Simulation summary

r2SCAN+rVV10 gives monoclinic AcSbS3 (P21/c, #14) a unit cell volume (80 atoms) of 2037 Å³ and a volume per atom of 25.46 Å³. optB88-vdW predicts that orthorhombic Ca2CdTe2S (Immm, #71) has a unit cell volume of 339.5 Å³ and a number of atoms in the cell of 12. GGA-PBE predicts that orthorhombic MnFe2 intermetallic (Fmmm, #69) has a volume of the unit cell of 135.4 Å³ and a number of formula units Z of 4. r²SCAN predicts that rhombohedral platinum zinc oxide Pt4ZnO8 (R-3m, #166) has a unit cell volume (hexagonal axes) of 508.9 Å³, a number of formula units Z of 3 and a volume per atom of 13.05 Å³.